First-principles data

Compound, Functional, W_sep [J/m^2], d_min (film–substrate) [Å], Work function of the film minus that of the substrate [eV]
film of P6_3/mmc RhTe(10-10) on Fm-3m PrH2(110), r2SCAN+rVV10, 2.10, 3.09, 2.95
film of P-6m2 ZrTe(10-10) on Pm-3m Cu3Au(100), r2SCAN+rVV10, 1.29, 2.60, -0.0852